Calculated properties

WAs2 in C2/m
functional: r²SCAN
unit-cell volume: 204.0 Å³
number of atoms in the cell: 12

cubic NaLaHf<sub>2</sub>O<sub>6</sub> in Fm-3m, #225
functional: SevenNet-l3i5 (machine-learned potential)
unit cell volume (Z = 4): 554.9 Å³

tetragonal CuAlF<sub>2</sub>Cl<sub>2</sub> in P4mm, #99
functional: PBE+D3(BJ)
unit-cell volume: 102.1 Å³
number of atoms in the cell: 6

rutile RuO<sub>2</sub>
functional: GFN1-xTB (tight binding)
volume of the conventional unit cell: 63.32 Å³
number of formula units Z: 2